Calculated properties

r2SCAN + SOC gives rhombohedral Mg3VI8 (space group R-3m) a magnetic anisotropy constant K of 0.0065 MJ/m³ and an E_MAE of 0.017 meV per magnetic atom. r2SCAN+DMFT at 600 K with a fixed double counting predicts that orthorhombic ZrCrGe (space group Pnma) (double counting: fixed, bands: r2scan, kelvin: 600) has a smaller of the magnetic-ion shares of the valence and conduction band edge states in DMFT, taken as 0 when no gap exists or a wide band sets it of 0.00 %. r2SCAN predicts that MnNi2Ge3 (space group Cmmm) has a N(E_F) of 0.53 per eV per atom. r2SCAN gives orthorhombic Y2InN (space group Cmcm) an elastic stiffness C44 of 70.2 GPa, an elastic stiffness C55 of 72.9 GPa and an elastic stiffness C66 of 49.3 GPa. r2SCAN+rVV10 predicts that K3La3US8 (space group R-3m) has a μ_0M of 0.052 T. r2SCAN gives TiMo7 (space group P4/mmm) a unit cell dimension a of 4.448 Å, a lattice parameter c of 6.309 Å, a crystallographic density D_x of 9.573 g/cm^3, an average nearest-neighbor distance of 2.724 Å, a shortest Mo–neighbor distance in the first coordination shell of 2.721 Å and a first-shell Mo bond distance (max.) of 2.732 Å. HSE06 predicts that Ni8Pt2Sn (space group C2/m) has a theoretical band gap of 0.00 eV. r2SCAN+U+rVV10 predicts that trigonal Rb3CdMn2Cl9 (space group P-3m1) has a m_e* (DOS) of 0.37 m_0, an effective density of states at the conduction band edge at 300 K of 5.8e+18 cm^-3, a separation between the lowest conduction band and the next one of the same spin of 1.20 eV, a m_h of 4.2 m_0, a density-of-states mass m_d* for holes of 12 m_0 and a N_v at 300 K of 1e+21 cm^-3. HSE06 gives Mn2Fe2Al2Si5 (space group P-4c2) a theoretical min. direct gap of 0.65 eV. r2SCAN predicts that tetragonal MgCd6ZnSe8 (space group I-4m2) (remark: doubtful: the k-mesh, or the interpolation on it, may be too coarse) has a unit cell dimension a of 8.585 Å and a lattice parameter c of 12.03 Å. r2SCAN gives In2Ti2O7 (space group C2/m) a heat capacity per unit mass at constant volume and 298 K of 0.475 kJ/(kg K). r2SCAN+rVV10 gives triclinic CaICl2 (space group P-1) a cell volume per atom of 34.2 Å³/atom. r2SCAN gives hexagonal Zr2S (space group P6_3/mmc) (-0.75% uniaxial strain along [0001]) a wavenumber of the lowest-lying optical phonon at the Brillouin zone centre (negative if imaginary) of 86.38 1/cm. HSE06 gives triclinic Ge4V4Re2O25 (space group P-1) a theoretical min. direct gap of 5.17 eV and a theoretical band gap including spin-orbit coupling of 5.11 eV. LDA predicts that the (01-12) face of trigonal YZr2N3 (space group P-3m1) has a work function Φ of 2.33 eV. r2SCAN+rVV10 gives Tl3BiSc2Te6 (space group C2/m) a number of 6s electrons per thallium atom in filled states of 1.9, a Tl 6s-band center vs. VBM (occupied states) of -5.70 eV, a number of 6p electrons per thallium atom in filled states of 1.1, a number of 6s electrons per bismuth atom in filled states of 2.0, a Bi 6s-band center vs. VBM (occupied states) of -11.62 eV and a number of 6p electrons per bismuth atom in filled states of 2.5. r2SCAN + SOC predicts that LiNbO2 (space group P63/mmc) has an undoped Seebeck coefficient at 900 K in the density-of-states scattering model of 982 μV K⁻¹. r2SCAN gives Na3PoF (space group Pm-3m) a unit cell dimension a of 4.747 Å, a crystallographic density D_x of 4.611 g/cm^3, an average nearest-neighbor distance of 2.570 Å and a mean bond length at the Na site for 2-fold coordination of 2.373 Å. r2SCAN+rVV10 predicts that monoclinic KTlBeCl4 (space group P2_1/m) has a formation energy per atom of -1.79 eV/atom. RPA+ on HSE06's orbitals predicts that La migration by the vacancy mechanism in La2O3 (hexagonal, charge -3) (remark: not checked against measurements) has a migration barrier for a nearest-neighbor hop of 3.77 Å of 2.09 eV. r2SCAN gives orthorhombic GeOsS (space group Pmn2_1) a convex hull distance ΔE_hull of 0.0 meV/atom, a cohesive energy (E_coh) of 5.30 eV/atom, a crystallographic density D_x of 10.17 g/cm^3 and a formation energy per atom including spin-orbit coupling of -0.298 eV/atom. r2SCAN predicts that the (001) surface of LaMg4Rh (space group Pmma) (ending in Rh over 2 Mg) has a work function Φ of 3.66 eV. r2SCAN+DMFT at 600 K predicts that K3SrRhNb3O12 (space group Amm2) (double counting: following, bands: r2scan, kelvin: 600) has a smaller of the magnetic-ion shares of the valence and conduction band edge states in DMFT, taken as 0 when no gap exists or a wide band sets it of 0.00 %. r2SCAN gives monoclinic Ba3MgAu (space group C2/m) a mean Bader basin volume V_Bader of Ba of 42.1 Å3, a mean Bader basin volume V_Bader of Mg of 57.1 Å3 and a mean Bader basin volume V_Bader of Au of 41.5 Å3.